Q: What does r²SCAN+rVV10 give for orthorhombic Ti2Ru (Cmcm)?
A: The volume is 15.1 Å³/atom.

Task: estimate the r2SCAN result for hexagonal PrZn5 (P6/mmm).
Answer: volume 17.4 Å³/atom

Task: estimate the LDA result for tetragonal Ga3In2Bi5 (I-4m2) (+1.6% biaxial strain parallel to (100)).
Answer: volume 33.6 Å³/atom

Q: What does r2SCAN give for Sc3CO2 (Immm)?
A: The volume is 11.6 Å³/atom.

Q: What does PBEsol give for GaAl4As2Sb3 (I-4m2)?
A: The volume is 26.5 Å³/atom.

Q: What does r2SCAN give for monoclinic Ti2NbC (C2/m)?
A: The volume is 14.3 Å³/atom.

Task: estimate the PBEsol result for rhombohedral Y4S (R-3m).
Answer: volume 27.8 Å³/atom

Q: What does vdW-DF2 give for D019 Mg3Cd?
A: The volume is 22.9 Å³/atom.

Task: estimate the HSE06 result for orthorhombic TiSiGe (Amm2) (-0.75% biaxial strain parallel to (010)).
Answer: volume 14.8 Å³/atom

Task: estimate the r²SCAN+SOC result for W2IrRh (Pmm2).
Answer: volume 14.8 Å³/atom

Q: What does r2SCAN give for monoclinic Mg2CuGe2 (C2/m)?
A: The volume is 17.6 Å³/atom.

Q: What does r2SCAN give for orthorhombic CuAu3Zn8 (Fmmm)?
A: The volume is 16.0 Å³/atom.